Computed values

LaSn (Cmmm, No. 65) / DFT-r2SCAN / permittivity at 633 nm (ε1) -1.2 / permittivity at 633 nm (ε2) 25
Ti2Ni9Sb (P4/mmm) / DFT-r2SCAN / permittivity at 633 nm (ε1) -2.1 / permittivity at 633 nm (ε2) 37
YPt4In (F-43m, No. 216) / DFT-r2SCAN / permittivity at 633 nm (ε1) 8.5 / permittivity at 633 nm (ε2) 27
Y4Ni3Ag (Pmm2, No. 25) / DFT-r2SCAN / permittivity at 633 nm (ε1) -2.7 / permittivity at 633 nm (ε2) 18
Ta4Nb4Tc (I4/mmm) / DFT-r2SCAN / permittivity at 633 nm (ε1) 0.74 / permittivity at 633 nm (ε2) 20
LaYTeS (R3m) / r²SCAN+rVV10 / permittivity at 633 nm (ε1) -4.5 / permittivity at 633 nm (ε2) 6.7
BaPd5Ag7 (Imm2) / DFT-r2SCAN / permittivity at 633 nm (ε1) -4.8 / permittivity at 633 nm (ε2) 13
Ni2RhP (Cmcm, No. 63) / DFT-r2SCAN / permittivity at 633 nm (ε1) -2.4 / permittivity at 633 nm (ε2) 20
CuIn3Ga3Ge2 (P-62m, No. 189) / DFT-r2SCAN / permittivity at 633 nm (ε1) -39 / permittivity at 633 nm (ε2) 33
CoNiZnGa (F-43m, No. 216) / DFT-r2SCAN / permittivity at 633 nm (ε1) -8.2 / permittivity at 633 nm (ε2) 19
Y5MgAu4 (P4/mmm, No. 123) / DFT-r2SCAN / permittivity at 633 nm (ε1) -4.0 / permittivity at 633 nm (ε2) 9.0
MgPtAl (Pnma, No. 62) / DFT-r2SCAN / permittivity at 633 nm (ε1) -16 / permittivity at 633 nm (ε2) 14
Ni6Au2NS (R-3m, No. 166) / DFT-r2SCAN / permittivity at 633 nm (ε1) 1.3 / permittivity at 633 nm (ε2) 12
LaSc2Ag (P4mm, No. 99) / DFT-r2SCAN / permittivity at 633 nm (ε1) -6.2 / permittivity at 633 nm (ε2) 17
Bi2Cu2InO4Te2 (I4/mmm, No. 139) / r²SCAN+rVV10 / permittivity at 633 nm (ε1) 7.6 / permittivity at 633 nm (ε2) 2.2
ordered Mg2.5Zn0.5In4 (I-4, No. 82) / DFT-r2SCAN / permittivity at 633 nm (ε1) -33 / permittivity at 633 nm (ε2) 24
SrMg2Cu4 (I4/mcm, No. 140) / DFT-r2SCAN / permittivity at 633 nm (ε1) -10 / permittivity at 633 nm (ε2) 8.6
RhCu2Zn (I-4m2, No. 119) / DFT-r2SCAN / permittivity at 633 nm (ε1) -4.1 / permittivity at 633 nm (ε2) 19
Sc3NbN4 (Cmmm) / DFT-r2SCAN / permittivity at 633 nm (ε1) -2.7 / permittivity at 633 nm (ε2) 3.3
ScPd8Ga2 (C2/m, No. 12) / DFT-r2SCAN / permittivity at 633 nm (ε1) -4.6 / permittivity at 633 nm (ε2) 19
Cu2MgGaS4 (I-42m, No. 121) / DFT-r2SCAN / permittivity at 633 nm (ε1) 3.2 / permittivity at 633 nm (ε2) 1.3
Fe2PdPt (Cmmm, No. 65) / DFT-r2SCAN / permittivity at 633 nm (ε1) -4.0 / permittivity at 633 nm (ε2) 27
Ba2Au2Al6Ge3 (I4mm, No. 107) / DFT-r2SCAN / permittivity at 633 nm (ε1) 12 / permittivity at 633 nm (ε2) 16
TiSeS (R3m, No. 160) / r²SCAN+rVV10 / permittivity at 633 nm (ε1) -1.1 / permittivity at 633 nm (ε2) 10